DFT results

PET-OMat-S (machine-learned potential) predicts that GaAuS$_{2}$ in P4$_{2}$/m has a cell volume V of 258.2 Å³ and a number of atoms in the cell of 8.